Within r²SCAN+U, Cu2Co(AsO4)2 (P-1) is found to have an As 4p orbital occupancy per atom of 1.2, a DOS-weighted average of E − E_VBM over occupied As 4p states of -5.40 eV, an O 2p orbital occupancy per atom of 5.0 and a DOS-weighted average of E − E_VBM over occupied O 2p states of -3.26 eV. Within r²SCAN with HSE06 band edges, Cr substituting for In (Cr_{In}) in LaInS3 (Pnma, No. 62) (at the chemical potential limit most favorable to the defect) is found to have a ΔE_f(q = +2) with the Fermi energy at the VBM of -1.10 eV, a ΔE_f(q = +1) with the Fermi energy at the VBM of -0.19 eV, a ΔE_f(q = 0) with the Fermi energy at the VBM of 0.10 eV and a ΔE_f(q = -1) with the Fermi energy at the VBM of 1.94 eV. Within r2SCAN meta-GGA, SrPdPtSn (R3m, No. 160) is found to have an unscreened Drude plasma frequency ħω_p of 5.88 eV, an unscreened plasma energy (minimum over polarisation directions) of 2.65 eV, an energy of the lowest plasmon mode of 10.52 eV, a plasmonic quality factor −ε_1/ε_2 at 633 nm of 0.67, a fraction of incident sunlight absorbed by an opaque specimen of 38 % and a luminous transmittance of a 10 nm thick film of 53 %. Within r2SCAN meta-GGA, La(CN2)Cl (P21/m, No. 11) is found to have an energy above the hull (EAH) of 0.0 meV atom⁻¹, an atomisation energy per atom of 5.95 eV/atom and a volumetric mass density of 4.43 g/cc. Within r²SCAN+rVV10, TlPrTe2 (R-3m, No. 166) (at T = 300 K) is found to have a phononic part of the thermal conductivity for heat flow along the crystallographic a axis of 1.3 W/m·K, a lattice thermal conductivity along [010] of 1.3 W/m·K and a κ_L along c of 1.1 W/m·K. Ba2CdUO6 (C2/m, No. 12) was studied in HSE06 hybrid DFT, where its calculated electronic band gap equals 3.64 eV. the (20-1) K17CuC18O18N18 surface (C2, No. 5) was studied in r2SCAN meta-GGA, where its surface formation energy equals 0.31 J/m^2. orthorhombic lead hafnate (Pbam, No. 55) (structure relaxed with r2SCAN+rVV10) was studied in r2SCAN meta-GGA, where its high-frequency relative permittivity equals 5.58. MgFeCr4O8 (Cm, No. 8) (at T = 300 K) was studied in r²SCAN+U, where its frequency at 50% cumulative lattice thermal conductivity for 100 nm grains equals 105 cm-1 and its frequency at 90% cumulative lattice thermal conductivity for 100 nm grains equals 316 cm-1. K3At2Cl (P-3m1) was studied in r²SCAN+rVV10 shifted to the HSE06 gap, where its RI (long-wavelength limit) equals 1.76, its high-frequency relative permittivity equals 3.10, its refractive index at a wavelength of 589 nm equals 1.81, its Δn (long-wavelength limit) equals 0.007, its optical birefringence at 589 nm equals 0.007 and its reciprocal dispersive power equals 23. P42/mnm MgF2(101) on P-3m1 CaMg2Sb2(0001) was studied in r²SCAN+rVV10, where its ideal work of separation (W_sep) equals 0.59 J/m^2, its shortest interatomic distance across the interface equals 2.03 Å and its potential step due to the interface dipole equals -0.45 eV. MoFe3 (Cmcm, No. 63) was studied in DFT (PBEsol), where its density of states within about 0.2 eV of the Fermi energy equals 0.929 states/eV per atom, its spin polarization near E_F equals -7.80 % and its highest spin moment of any atom equals 2.319 μ_B.